Computed values

* Ag3 P6 Si3 Sn2 (I-43m): r²SCAN+rVV10 magnetic moment 0.00 μB/formula unit
* Au1 Si2 (Pbca): rev-vdW-DF2 magnetic moment 0.00 μB/formula unit